Calculated properties

With GGA-PBEsol, we obtain for VPd3 (P63/mmc) (-0.75% biaxial strain in the (0001) plane) a total energy per atom referenced to zero strain of 2.107 meV per atom and an average in-plane normal stress (+ tensile, − compressive) of -3.102 GPa. With PET-OMAD-S (machine-learned potential), we obtain for Mg2AgAlTe4 (I-42m, #121) (-0.5% biaxial strain in the (100) plane) a total energy per atom referenced to zero strain of 0.185 meV per atom and an average in-plane normal stress (+ tensile, − compressive) of -0.202 GPa. With MACE-MPA-0+D3(BJ) (machine-learned potential), we obtain for SeO2 (Pmc21) (-1.5% biaxial strain in the (100) plane) a total energy per atom referenced to zero strain of 1.023 meV per atom and an average in-plane normal stress (+ tensile, − compressive) of -0.780 GPa. Calculations on TiSnO4 (I-4m2, #119) (+1.5% biaxial strain in the (001) plane) with mBEEF yield a total energy per atom referenced to zero strain of 4.326 meV per atom and an average in-plane normal stress (+ tensile, − compressive) of 4.054 GPa.